* TlRaO3 (space group Pm-3m): PBEsol average linear CTE at 300 K from full quasi-harmonic PBEsol calculations 36.1 ppm/°C, fraction of the positive contribution to thermal expansion canceled by modes with negative Grüneisen parameters at 300 K (PBEsol) 0.00 %